formula	space group	functional	remark	result
orthorhombic C2H2N2Se	No. 62	PET-OMat-S+D3(BJ) (machine-learned potential)	doubtful: it relaxed to a cell whose proportions differ from the given one's by over 8%	unit cell volume 430.5 Å³; number of atoms in the cell 28; volume per atom 15.38 Å³
monoclinic LuNiF5	No. 15	DFT (PBEsol)	-	unit cell volume (Z = 4) 383.9 Å³